Calculated properties

SrS3 [P-421m], (100) surface, ending in S over SrS, from the bulk band edges; DFT-HSE06; surface electron affinity χ 3.70 eV
AgGaTe2 [I-42d], (110) surface, ending in Te over AgGa, from the bulk band edges; DFT-HSE06; surface electron affinity χ 4.14 eV
SnFeAg2Se4 [Pmn2_1, No. 31], (010) surface, top layer 2 Se, then 2 Ag, from the bulk band edges; r²SCAN+rVV10; surface electron affinity χ 4.82 eV
C16H20CoN14S2 [P-1, No. 2], (010) surface, top layer H (out of 3 H), then 2 H (out of H2N2), C (out of CH), C, H (out of CH), 2 N (out of H2N2), 2 H (out of 3 H) and CHN, from the bulk band edges; DFT-HSE06; surface electron affinity χ 1.20 eV
Sr-hardystonite (ZnSr2Si2O7), (110) surface, top layer Sr, then 2 O, from the bulk band edges; DFT-r2SCAN; surface electron affinity χ 0.61 eV
wurtzite BeTe, (21-30) surface, top layer BeTe, then BeTe, from the bulk band edges; DFT-r2SCAN; surface electron affinity χ 2.71 eV
Al3InAsSb3 [Cm, No. 8], (010) surface, 10.8 Å film; DFT-HSE06; surface electron affinity χ 4.11 eV
Pb4SSe2Te [C2/m], (001) surface, 21.3 Å film; HSE06@PBE; surface electron affinity χ 4.31 eV
AlInCu2Se4 [I-4, No. 82], (101) surface, top layer Se, then Al, from the bulk band edges; DFT-r2SCAN; surface electron affinity χ 4.61 eV
CrYO4F [C2/m, No. 12], (001) surface, top layer O, then Cr, from the bulk band edges; DFT-r2SCAN; surface electron affinity χ 6.02 eV
Sr3Se2S [P-3m1], (10-11) surface, ending in half a plane of S over Sr, from the bulk band edges; r²SCAN+rVV10; surface electron affinity χ 2.50 eV
monoclinic As2Se3 [P21/c], (021) surface, ending in 2 Se over As, from the bulk band edges; DFT-HSE06; surface electron affinity χ 4.19 eV
ordered Ba0.5Sr0.5O2 [C2/m, No. 12], (001) surface, top layer O, then Ba, from the bulk band edges; DFT-HSE06; surface electron affinity χ -0.80 eV
Mg5CdO6 [C2/m], (131) surface, ending in O over Mg5CdO4, from the bulk band edges; DFT-HSE06; surface electron affinity χ 0.99 eV
Be3ZnO4 [I-42m, No. 121], (102) surface, top layer O, then ZnBe3O2, from the bulk band edges; DFT-HSE06; surface electron affinity χ 1.24 eV
6-MnP4 [P-1], (010) surface, ending in MnP4 over MnP2, from the bulk band edges; DFT-HSE06; surface electron affinity χ 3.95 eV
RbMnF4·H2O [C2/c, No. 15], (101) surface, top layer H (out of FH), then Rb, F (out of FH) and O, from the bulk band edges; DFT-HSE06; surface electron affinity χ 2.65 eV
CsOH·3H2O [P2_1/c, No. 14], (10-1) surface, top layer H, then CsH, from the bulk band edges; r²SCAN+rVV10; surface electron affinity χ 0.65 eV
CaBa2C6O6N6 [R-3, No. 148], (01-12) surface, top layer O (out of BaO), then Ba (out of BaO) and C, from the bulk band edges; DFT-HSE06; surface electron affinity χ 1.14 eV
Ir2Ba5O10 [C222_1, No. 20], (010) surface, top layer Ba (out of Ba3Ir2), then O, 4 O, Ba2Ir2 (out of Ba3Ir2) and 2 O, from the bulk band edges; DFT-r2SCAN; surface electron affinity χ 2.50 eV
PdAs2F12 [P-1, No. 2], (01-2) surface, top layer half a plane of F, then half a plane of F, half a plane of PdAs2, half a plane of F, half a plane of F and 2 F, from the bulk band edges; DFT-HSE06; surface electron affinity χ 6.80 eV
Cu3Ag3P2S8 [P1, No. 1], (011) surface, top layer Ag, then S and CuS, from the bulk band edges; DFT-HSE06; surface electron affinity χ 3.46 eV
Sr4OCl6 [P6_3mc, No. 186], (11-20) surface, top layer Cl (out of SrCl2), then SrCl (out of SrCl2) and Sr2OCl2, from the bulk band edges; r²SCAN+rVV10; surface electron affinity χ 1.38 eV
Cu2FeSiS4 [Pmn21], (010) surface, ending in Cu2S2 over SiS, from the bulk band edges; DFT-r2SCAN; surface electron affinity χ 4.29 eV